With r²SCAN+rVV10, we obtain for a Fm-3m GdSb(100)/P-3m1 HfS2(0001) stack a minimum distance across the interface d_min of 3.01 Å and an interfacial dipole energy of -1.09 eV.

Calculations on La12 Mg3 Sc1 (space group P4/mmm) with r²SCAN yield a ΔH_f of -0.02 eV/atom.

With LDA, we obtain for As1 Sb3 Se3 Te3 (space group Pm) a min. optical phonon freq. at Γ (imag. as negative) of 42.28 cm⁻¹.

With r²SCAN, we obtain for Ag5 Y2 Zn5 (space group Pmmm) a R(450 nm) of 40 %, a R(550 nm) of 60 %, a R(633 nm) of 70 % and a R(650 nm) of 71 %.

Calculations on B on S's site in Sr3B2S6 (space group C2/c) (site 8f at 0.22 0.31 0.78) with r²SCAN with HSE06 band edges (remark: further charges may be stable) yield an acceptor ionization energy (0/-) of 2.63 eV, an E_c − ε(0/-) of 0.67 eV, an ε(-/2-) − E_v of 3.28 eV and an E_c − ε(-/2-) of 0.02 eV.

With r²SCAN+U+rVV10, we obtain for Cl6 Cu1 Rb2 V1 (space group P-3m1) an E_hull of 1 meV/atom and a mass density of 3.40 g cm⁻³.

Calculations on Ga2 Se1 Te2 (space group R-3m) with r²SCAN+rVV10 (remark: doubtful: it relaxed to a cell whose proportions differ from the given one's by over 8%) yield an elastic stiffness constant C33 of 37.33 GPa, an elastic stiffness constant C44 of 10.18 GPa and a Poisson's ratio (Voigt–Reuss–Hill average) of 0.342.

Calculations on Mg2CdP2 (space group P3m1) with TASK yield an electron band mass of 0.30 m_0.

Calculations on K3Li2F6 (space group Fmmm) with r²SCAN yield a mean K Bader volume of 18.3 Å3, a mean Li Bader volume of 2.9 Å3 and a mean F Bader volume of 15.8 Å3.

Calculations on K2 O4 Rb1 Tc1 (space group I-42m) with r²SCAN yield an incompressibility of 34 GPa.

Calculations on Cs1 Lu1 Mn1 O3 (space group Cmcm) with r²SCAN+U yield a m*_h,a of 4.0 m_0, a hole effective mass along b of 4.7 m_0 and a m_h* along c of 7.1 m_0.

Calculations on Al5Te6 (space group C2/m) with r²SCAN yield an elastic Debye temperature θ_D of 274.9 K.